crystal	symmetry	system	functional	remark	result
BaAg9Zn3	C2/m	-	r2SCAN	-	shear modulus 21.6 GPa; elastic modulus (E) 59.2 GPa; negative ratio of transverse to axial strain 0.37; theoretical density 8.87 g/cm3; bulk modulus B 76.0 GPa; universal anisotropic index 0.71
Ba2ZnTeO6	Fm-3m	-	HSE06	-	high-frequency relative permittivity 4.01; refraction index 2.00; birefringence 0.000; sub-gap reflectivity R 0.111; electronic polarizability 16.2 Å³ per formula unit
Sc3MgCo2	P4/mmm	-	r2SCAN	-	absorptive part of the interband relative permittivity at 0.5 eV 24; absorptive part of the interband relative permittivity at 0.75 eV 22; absorptive part of the interband relative permittivity at 1 eV 28; absorptive part of the interband relative permittivity at 1.25 eV 19; absorptive part of the interband relative permittivity at 1.5 eV 19; absorptive part of the interband relative permittivity at 2 eV 16
Mg2InSbTe2	P63mc	-	r²SCAN+rVV10	-	theoretical density 4.40 g/cm3; energy above the convex hull of competing phases 38 meV per atom; E_coh 3.06 eV/atom
TiCo7	Fm-3m	point defect v_Ti^{0}, supercell size: 32 atoms, chemical potential limit: Ti-rich	PBEsol	doubtful	ΔEf 2.69 eV
Nb2CoIrSn2	Pm	-	r2SCAN	-	hole effective mass along the b axis 0.99 m₀; hole mass 3° off the a-axis 1.0 m₀; hole effective mass at 3° from the normal to the ab plane 2.1 m₀
MgZnS2	Pmc21	-	r2SCAN	-	largest phonon frequency in the Brillouin zone 413 cm-1; highest longitudinal-optic mode frequency at the Brillouin zone centre 413 cm-1; average phonon frequency 230 cm-1; Debye characteristic temperature from the first moment of the phonon spectrum 441 K; largest frequency gap in the phonon band structure 9 cm-1; ZPE 42.8 meV per atom
Nb6NiAs2	P-62m	-	r2SCAN	-	niobium 4d occupation number per atom 4.3; occupied Nb 4d band centre relative to EF -2.56 eV; nickel 3d occupation number per atom 8.7; occupied Ni 3d band centre relative to EF -3.10 eV; arsenic 4s occupation number per atom 1.4; occupied As 4s band centre relative to EF -12.58 eV